Computed values

Crystal, Symmetry, Method, Valence-band spin-splitting energy [meV], Coefficient α of the SOC-induced valence-band spin splitting [eV Å], SOC-induced conduction-band spin splitting [meV], k-linear conduction-band spin-splitting coefficient [eV Å]
C₁₇H₁₇N₃O₃, P1̄, r²SCAN+SOC, 0.00, 0.00, 0.00, 0.00
C₄H₄BrN₂NaO₃, C2/c, r²SCAN+SOC, 0.00, 0.00, 0.00, 0.00